Simulation summary

| Compound | Symmetry | Functional | C$_{abs}$/V of a small sphere in water (400–700 nm) [μm²/μm³] | C$_{abs}$/V of a small sphere in water (700–1350 nm) [μm²/μm³] |
|---|---|---|---|---|
| ThCr2Si2-type LaIr$_2$Si$_2$ | - | r2SCAN meta-GGA | 14 | 6.9 |
| Ag1 Ni1 Pd4 | P4/mmm | r2SCAN meta-GGA | 18 | 3.5 |
| Ag1 Ge2 Se2 Te1 | Cmc2$_1$ | r²SCAN+rVV10 | 5.9 | 8.1 |
| Al1 Pd1 Rh1 | I4mm | r2SCAN meta-GGA | 21 | 5.1 |
| YZrCo4 | F-43m | r2SCAN meta-GGA | 11 | 3.4 |
| LaNiCuAl5 | Imm2 | r2SCAN meta-GGA | 12 | 4.4 |
| Cu1 Ir1 Ni2 | Cmmm | r2SCAN meta-GGA | 13 | 3.0 |
| Co4 Hf3 Mg1 | R$\bar{3}$m | r2SCAN meta-GGA | 11 | 6.9 |
| Ca2 Ir3 Ti1 | P6$_3$/mmc | r2SCAN meta-GGA | 14 | 4.7 |
| Mn2CoRu | P4/mmm | r2SCAN meta-GGA | 11 | 4.2 |
| C1 Hf2 N1 | R$\bar{3}$m | r2SCAN meta-GGA | 32 | 7.4 |
| Ge2 Pd1 | Pnnm | r2SCAN meta-GGA | 9.7 | 5.4 |